Simulation summary

r2SCAN+rVV10 gives K3TbY2S6 (space group C2/m) a mean atomic volume of 25.6 A^3/atom.
LDA gives ordered SrS0.5Se0.5 (space group #123) a computed band gap Eg of 2.19 eV.
r2SCAN gives SrCoRhAs2 (space group #119) an antiferromagnetic transition temperature of 329 K, a TMF of 572 K, a magnon bandwidth of 293 meV and a maximum magnon velocity of 79 km s⁻¹.
r2SCAN+rVV10 gives Ba3InP (space group C2/m) a per-atom electron population of the occupied Ba(5p) states of 6.0, a DOS-weighted average of E − EF over occupied Ba 5p states of -14.16 eV, a per-atom electron population of the occupied In(5s) states of 1.5, a DOS-weighted average of E − EF over occupied In 5s states of -5.00 eV, a per-atom electron population of the occupied In(5p) states of 3.1 and a DOS-weighted average of E − EF over occupied In 5p states of -0.99 eV.